We ran DFT-HSE06 on Ta4GaTe2Se2S4 (Imm2, orthorhombic) and found that its unit cell volume is 593.6 Å³ and its number of atoms in the cell is 26.
When HfTiMo6 (Cmmm) is calculated with SOGGA, the cell volume V is 250.5 Å³, the number of atoms in the cell is 16 and the volume per atom is 15.66 Å³.